First-principles data

YCu2Sn (space group P63/mmc) by r²SCAN => Y-site V$_{zz}$ 1.19 ×10²¹ V/m², EFG asymmetry (Y) 0.00, Cu-site V$_{zz}$ -1.75 ×10²¹ V/m², EFG asymmetry (Cu) 0.00, magnitude of the Cu quadrupole coupling constant 9.32 MHz, highest NQR transition frequency for Cu 4.66 MHz
orthorhombic TiAg (space group Pmma), +2.4% biaxial strain parallel to (010), zero out-of-plane strain by LDA => magnetic moment 0.24 μ_B/atom
orthorhombic K$_7$BiO$_2$ (space group Cmmm) by r2SCAN+rVV10 => energy above the convex hull 54 meV/atom, cohesive energy E$_c$ 2.35 eV per atom, density 2.80 g/cm³, spin-orbit-corrected formation energy per atom -0.875 eV per atom
PdGe4 (space group P4/nbm) by r2SCAN+rVV10 => ε″ (interband, 0.5 eV) 103, ε″ (interband, 0.75 eV) 74, ε″ (interband, 1 eV) 58, ε″ (interband, 1.25 eV) 51, ε″ (interband, 1.5 eV) 40, ε″ (interband, 2 eV) 30
orthorhombic Sc$_6$Ir$_5$Zn (space group Immm) by r²SCAN => ħω_p (intraband, unscreened) 3.44 eV, smallest eigenvalue of the unscreened plasma frequency tensor 3.20 eV, lowest plasmon frequency 13.08 eV, negative of the ratio of the real to the imaginary part of the permittivity at 633 nm 0.66, absorptance averaged over the solar spectrum in the opaque limit 39 %, fraction of daylight transmitted by a 10-nm-thick film 42 %
triclinic C$_{12}$H$_{14}$Cl$_4$N$_2$O$_2$U (space group P$\bar{1}$) by r2SCAN+rVV10 => energy above the convex hull 145 meV/atom, cohesive energy E$_c$ 4.88 eV per atom, density 2.38 g/cm³, spin-orbit-corrected formation energy per atom -0.549 eV per atom
monoclinic Sc$_5$Ir$_2$ (space group C2/c) by r²SCAN => cell volume per atom 21.2 A^3/atom
rhombohedral Bi$_6$TeO$_{12}$ (space group R$\bar{3}$), O interstitial, at the chemical potential limit most favorable to the defect by r2SCAN+rVV10 with HSE06 band edges (remark: further charges may be stable) => defect formation energy with E$_F$ halfway between the VBM and CBM 0.36 eV
trigonal Hf$_2$SnSe$_6$ (space group P$\bar{3}$m1), +1.5% biaxial strain parallel to (0001), zero out-of-plane strain by PET-MAD-S 1.6+D3(BJ) (machine-learned potential) (remark: without LO-TO splitting) => top zone-centre optical mode 261 cm^-1
tetragonal Ir2CuB2 (space group I4/mmm, #139) by r²SCAN => Fermi-level density of states g(E$_F$) in the presence of SOC 0.30 per eV per atom, atomization energy per atom with SOC 6.00 eV per atom
orthorhombic Ca$_5$GeSb$_2$ (space group Pnma) by r2SCAN+rVV10 shifted to the HSE06 gap => computed absorption onset relative to the band gap 0.51 eV, direct optical absorption onset E$_{onset}$ at 10 μm⁻¹ 1.64 eV, direct contribution to the absorption coefficient at 589 nm 25 per μm, ideal PCE at 0.5 μm absorber thickness (direct transitions only) 14.9 %
monoclinic Au$_5$Zn$_2$ (space group C2/c) by r²SCAN => plasma energy ħω_p 6.70 eV, √⟨v_F²⟩ 11.2 ×10⁵ m/s, ρ·λ 12.7 ×10⁻¹⁶ Ω m², smallest principal plasma frequency 5.79 eV, largest intraband plasma frequency 7.21 eV, ρ$_{0λ}$ along the best axis 10.9 ×10⁻¹⁶ Ω m²
Ag$_2$O (110) (Pn$\bar{3}$m) deposited on K$_2$PdCl$_6$ (110) (Fm$\bar{3}$m) by r2SCAN+rVV10 with HSE06 band edges => valence-band offset (film minus the substrate) 1.09 eV, conduction-band offset (film minus the substrate) -0.02 eV
rhombohedral ZnCd$_5$Te$_6$ (space group R3) by PBEsol (remark: doubtful) => static k value 11.4
monoclinic K$_2$CdCl$_4$ (space group C2/m) by HSE06+BSE => exciton binding energy (lowest direct state) 0.985 eV, E$_{opt}$ (first bright exciton) 4.425 eV, n(589 nm) with excitonic effects 1.810
rhombohedral La$_6$UO$_{12}$ (space group R$\bar{3}$) by r²SCAN => splitting of the top two valence bands 0.00 eV
trigonal TaMn$_3$ (space group P3m1) by r²SCAN => normalized volume derivative of the magnetic moment, (V/M)(dM/dV) 1.87, inverse volume compressibility 104 GPa
Cu (111) (Fm$\bar{3}$m) on a ScAl$_3$N$_4$ (010) (Cm) [wurtzite (11-20)] substrate by r2SCAN+rVV10 (remark: this method failed a lab check: work of separation) => work of separation 1.62 J/m^2
Ca2SiGeO6 (space group Fm-3m), 1 + 1 superlattice by LDA => computed band gap E$_g$ 2.56 eV
tetragonal Ba$_2$MgZn$_4$Ge$_3$ (space group P$\bar{4}$m2) by r²SCAN => ε″ (interband, 0.5 eV) 29, ε″ (interband, 0.75 eV) 19, ε″ (interband, 1 eV) 16, ε″ (interband, 1.25 eV) 17, ε″ (interband, 1.5 eV) 21, ε″ (interband, 2 eV) 20
rhombohedral Sr$_3$Rh$_2$Cu (space group R$\bar{3}$c) by r²SCAN => N(E$_F$) 0.61 per eV per atom
a-Si$_{0.65}$N$_{0.18}$C$_{0.17}$ (2.502 g/cc) by r2SCAN+rVV10 (remark: a learned potential made the glass) => elastic modulus 164.321 GPa, mean bond distance 2.041 Å, formation energy per atom (E$_{form}$) -0.103 eV per atom, pressure (−Tr(σ)/3) -5.165 GPa
Hf3Zr2C4N (space group R-3m), neutral Hf vacancy (site 1 of 2), 30-atom cell by HSE06 (remark: doubtful: the cell's symmetry or starting geometry may have kept it from a lower structure) => DOS near E$_F$ (about ±0.4 eV) 0.201 states/eV per atom
tetragonal Sr$_2$MgAu$_3$In$_4$ (space group P$\bar{4}$m2) by r²SCAN => Fermi-level density of states g(E$_F$) in the presence of SOC 0.49 per eV per atom
tetragonal Ba$_2$Pt$_4$Bi$_3$Sb (space group P$\bar{4}$m2) by r2SCAN+rVV10 => energy width ΔE of the hyperbolic window 0.00 eV, mean interband ε″ (800–2500 nm) 26
cubic TiCoBi (space group F$\bar{4}$3m) by LDA => lowest Γ-point phonon frequency excluding acoustic modes (imaginary reported as negative) 212.0 cm^-1
monoclinic silica (space group Cc), applied [010]–[001] shear of +1.5% by HSE06 => computed band gap E$_g$ 7.41 eV; vs lab value: unstrained SiO2 (phase not stated): band gap 9.0 eV (300 K)
Li2Ba2CeO5 (space group C2/m) by r²SCAN => shear modulus G 43.3 GPa, Young's modulus E 110 GPa, Poisson coefficient 0.27, density 5.61 g/cm³, inverse volume compressibility 79.6 GPa, universal elastic anisotropy index 0.37
tetragonal Zr$_3$Mn$_2$Fe (space group P4/mmm) by r²SCAN => volume-normalized absorption cross section of a small nanosphere in water (400–700 nm) 17 μm²/μm³, volume-normalized absorption cross section of a small nanosphere in water (700–1350 nm) 7.1 μm²/μm³
rhombohedral ZnAl$_4$As$_4$Se (space group R3m), conduction-band electrons by HSE06 with spin–orbit coupling => absolute Seebeck coefficient S(T = 600 K) at doping level N = 1e+18 cm⁻³ -561 μV/K, absolute Seebeck coefficient S(T = 600 K) at doping level N = 1e+19 cm⁻³ -364 μV/K, absolute Seebeck coefficient S(T = 600 K) at doping level N = 1e+20 cm⁻³ -178 μV/K, absolute Seebeck coefficient S(T = 600 K) at doping level N = 1e+21 cm⁻³ -47 μV/K
triclinic BaCd$_2$Si$_3$O$_9$ (space group P$\bar{1}$) by r²SCAN => n(Ba 5p) per atom summed over filled states 5.9, centroid of the occupied Ba 5p PDOS (E$_{VBM}$ = 0) -10.37 eV, n(Cd 4d) per atom summed over filled states 9.9, centroid of the occupied Cd 4d PDOS (E$_{VBM}$ = 0) -5.91 eV, n(Si 3p) per atom summed over filled states 0.9, centroid of the occupied Si 3p PDOS (E$_{VBM}$ = 0) -4.37 eV
CuMnP2S6 (space group C2) by r2SCAN+rVV10 => average phonon frequency of the Cu atoms 92 cm^-1, average phonon frequency of the Mn atoms 148 cm^-1, average phonon frequency of the P atoms 405 cm^-1, average phonon frequency of the S atoms 245 cm^-1